DFT results

r2SCAN meta-GGA predicts that hexagonal Ac5RuS4 (P63/mmc, No. 194) has an E_f of -1.8 eV atom⁻¹.

HSE06 hybrid DFT gives orthorhombic Y2Cu2Ga (Cmmm, No. 65) an E_f of -0.4 eV atom⁻¹.

r2SCAN+rVV10 gives monoclinic RbHgPuTe3 (P21/m, No. 11) an E_f of -1.0 eV atom⁻¹.

DFT (PBEsol) gives V3Re4 (R-3) an E_f of -0.3 eV atom⁻¹.